Compound & Space group & Theory & Maximum first-shell H–neighbour separation r$_{max}$ [angstrom] \\
\hline
monoclinic C$_3$H$_5$N$_3$O$_4$ & Cc & r2SCAN+D3(BJ) & 1.076 \\